First-principles data

1. Cr5C2Se (R-3m, no. 166): r2SCAN volume of the conventional unit cell (hexagonal axes, Z = 3) 299.3 Å³
2. VPbO4 (C2/c, no. 15): r2SCAN+U volume of the conventional unit cell (Z = 8) 778.1 Å³
3. AgGa5Te8 (P-42m): r2SCAN+rVV10 volume of the conventional unit cell (14 atoms) 429.5 Å³, volume per atom 30.68 Å³
4. ScNaTe2 (R-3m, no. 166): LAK volume of the conventional unit cell (hexagonal axes) 360.3 Å³, number of formula units Z 3
5. CdRb2GeS4 (I-4, no. 82): r2SCAN volume of the conventional unit cell 458.5 Å³, number of atoms in the cell 16
6. LiCa2SrN (P4/mmm, no. 123): LAK volume of the conventional unit cell (Z = 1) 135.7 Å³
7. Al4NbTa (P2, no. 3): PET-MAD-S 1.6 (machine-learned potential) volume of the conventional unit cell 293.4 Å³, number of formula units Z 3
8. ReTiSSe3 (P3m1, no. 156): LDA volume of the conventional unit cell (Z = 1) 113.7 Å³
9. Be3Zn4Ge3O12S (P-43n, no. 218): r2SCAN volume of the conventional unit cell (46 atoms) 563.5 Å³
10. Cu5Li (P6/mmm, no. 191): r2SCAN volume of the conventional unit cell (6 atoms) 80.89 Å³
11. In2Pd2Au (I4mm, no. 107): r2SCAN volume of the conventional unit cell (Z = 2) 185.5 Å³
12. caustic soda (R-3, no. 148): PBE volume of the conventional unit cell (hexagonal axes, Z = 18) 845.6 Å³
13. SnInPd4 (Pmc21, no. 26): r2SCAN volume of the conventional unit cell 199.7 Å³, number of atoms in the cell 12
14. RbScSe2O6 (P63mc, no. 186): r2SCAN volume of the conventional unit cell (20 atoms) 335.6 Å³
15. Pb2Mg2SbPAs2 (P1, no. 1): HSE06 volume of the conventional unit cell (16 atoms) 477.3 Å³
16. Pb3SeTe2 (I4/mmm, no. 139): SevenNet-0 (machine-learned potential) volume of the conventional unit cell (12 atoms) 404.4 Å³, volume per atom 33.70 Å³
17. SrPdAg4 (F-43m): HSE06 volume of the conventional unit cell 495.2 Å³, number of atoms in the cell 24
18. BiAgCa2Te4 (P2/m, no. 10): optPBE-vdW volume of the conventional unit cell 257.5 Å³, number of atoms in the cell 8
19. Ga2In2S2TeSe (P3m1, no. 156): PBE+D3(BJ) volume of the conventional unit cell 212.7 Å³, number of formula units Z 1
20. BiCu2Ba2Sb (P-4m2, no. 115): HISS+SOC volume of the conventional unit cell 362.8 Å³, number of atoms in the cell 12, volume per atom 30.24 Å³
21. AlW (Imma, no. 74): PBEsol volume of the conventional unit cell 121.3 Å³, number of formula units Z 4
22. monoclinic Li2ZrO3 (C2/c): rVV10 volume of the conventional unit cell 249.4 Å³, number of formula units Z 4
23. PdNi3Al4 (P4/mmm): rVV10 volume of the conventional unit cell (Z = 1) 102.9 Å³, volume per atom 12.87 Å³
24. MnNi3Be4 (I4/mmm): PBEsol volume of the conventional unit cell 141.4 Å³, number of atoms in the cell 16, volume per atom 8.840 Å³
25. Sc4CaP4 (I4/mmm, no. 139): r2SCAN volume of the conventional unit cell (18 atoms) 384.7 Å³
26. SnSb2Te3 (P3m1, no. 156): r2SCAN+rVV10 volume of the conventional unit cell 578.0 Å³, number of atoms in the cell 18
27. anosovite-type tritantalum pentanitride: r2SCAN+rVV10 volume of the conventional unit cell (Z = 4) 407.0 Å³
28. Zn2Hg2MgS5 (Imm2, no. 44): revTPSS volume of the conventional unit cell 454.6 Å³, number of formula units Z 2, volume per atom 22.73 Å³
29. Ca3Sr2Sb3 (P63/mcm, no. 193): r2SCAN+rVV10 volume of the conventional unit cell (Z = 2) 533.0 Å³
30. beryllium monoxide (P42/mnm, no. 136): SevenNet-l3i5+D3(BJ) (machine-learned potential) volume of the conventional unit cell 56.94 Å³, number of formula units Z 4
31. Li2B2STe2Se (C2): PET-MAD-S 1.6 (machine-learned potential) volume of the conventional unit cell 310.8 Å³, number of formula units Z 2
32. zinc thioindate (P2/m, no. 10): HSE06 volume of the conventional unit cell 339.1 Å³, number of atoms in the cell 14